tetragonal Al2 Zn1 Zr3 in P4/mmm, no. 123 by PBEsol -> unit cell volume 110.5 Å³, number of atoms in the cell 6
rhombohedral O13 Pb4 Te1 Ti3 in R3m, no. 160 by r²SCAN+U -> unit cell volume (hexagonal axes) 835.4 Å³, number of atoms in the cell 63
cubic Mg1 N1 Ti3 in Pm-3m, no. 221 by N12 -> unit cell volume (Z = 1) 71.15 Å³
trigonal Ge2 Se5 Sn4 Te1 in P3m1, no. 156 by N12 -> cell volume 318.2 Å³, number of atoms in the cell 12